- rock-salt SrO [Fm-3m], +2.25% biaxial strain in the (001) plane, other dimensions held: LDA harmonic mean of the directional hole effective masses 0.809 m_e, ΔE vs. the undeformed cell 11.88 meV/atom, avg. in-plane stress (+ = tension) 5.045 GPa
- zirconium dioxide [P42/nmc], uniaxial strain ε = +2% along [110]: LDA (remark: doubtful) harmonic mean of the directional hole effective masses 1.391 m_e
- rock salt magnesium sulfide [Fm-3m]: PBE harmonic mean of the directional hole effective masses 0.499 m_e
- B1 cesium fluoride, P = 2 GPa: r2SCAN harmonic mean of the directional hole effective masses 1.731 m_e
- cadmium telluride, -0.5% biaxial strain parallel to (001): PBE harmonic mean of the directional hole effective masses 0.139 m_e, ΔE vs. the undeformed cell 0.262 meV/atom, avg. in-plane stress (+ = tension) -0.194 GPa; vs experimental value: unstrained CdTe (zincblende, F-43m): hole mass = 0.66 m_e
- NaTlO2 [R-3m], P = 3 GPa: PBEsol harmonic mean of the directional hole effective masses 1.073 m_e
- AlGaP2 [P-4m2]: PBE+D3(BJ) harmonic mean of the directional hole effective masses 0.285 m_e
- HgZn2S3 [P3m1]: WC harmonic mean of the directional hole effective masses 0.284 m_e
- zinc blende cadmium selenide [F-43m]: PBE harmonic mean of the directional hole effective masses 0.143 m_e, Hill shear modulus 15.34 GPa, E_VRH 41.38 GPa, stiffness matrix element C11 57.44 GPa, stiffness matrix element C12 39.65 GPa; vs experimental value: CdSe (F-43m): Young's modulus = 53 GPa (film, on GaSb (211)B substrate, nanoindentation); CdSe (P63mc): hole mass = 0.6 m_e, shear modulus = 15.3 GPa
- cristobalite-like GeSe2 [I-42d]: PBE harmonic mean of the directional hole effective masses 0.486 m_e
- CaAlSiH [P3m1]: rev-vdW-DF2 harmonic mean of the directional hole effective masses 0.317 m_e
- half-Heusler ScNiSb, P = 5 GPa: LDA (VWN) (remark: doubtful: the gap is so narrow that the bands may be inverted) harmonic mean of the directional hole effective masses 0.368 m_e
- Si2N2O [Cmc21], -0.8% biaxial strain in the (001) plane: PBEsol (remark: doubtful) harmonic mean of the directional hole effective masses 2.748 m_e
- ZrTiO4 [I-4m2]: PBE harmonic mean of the directional hole effective masses 2.857 m_e
- Na2O [Fm-3m], at 10 GPa: PBEsol (remark: doubtful) harmonic mean of the directional hole effective masses 5.473 m_e
- HfSn3O8 [Immm]: r²SCAN+rVV10 harmonic mean of the directional hole effective masses 1.571 m_e